Crystal, Symmetry, System, Theory, Elastic constant C44 [GPa], Poisson's ratio (Hill average), Longitudinal speed of sound in a polycrystal [km/s], Transverse speed of sound in a polycrystal [km/s], Elastic Debye temperature [K]
Sr3Ca3Sn2O, #164, (2+2) SL, DFT (PBEsol), 13.91, 0.238, 3.961, 2.322, 251.8
Y2Ga2Si2N, #139, -, PET-MAD-S 1.6 (machine-learned potential), 37.26, 0.235, 5.524, 3.250, 408.4
Co3CuAg4, #123, -, SevenNet-0 (machine-learned potential), 33.32, 0.367, 3.992, 1.829, 250.8